Simulation summary

At the r2SCAN+rVV10 level, hexagonal PtLa in P-6m2, no. 187 shows a volume of the conventional unit cell (Z = 1) of 54.34 Å³.